First-principles data

When ordered Cd0.5Hg0.5Te (R3m, rhombohedral) is calculated with Stillinger-Weber (force field), the volume of the conventional unit cell (hexagonal axes) is 406.1 Å³ and the number of atoms in the cell is 12.

When Ta2VMoC4 (R3m) is calculated with GGA-PBEsol, the unit cell volume (hexagonal axes) is 245.4 Å³ and the number of atoms in the cell is 24.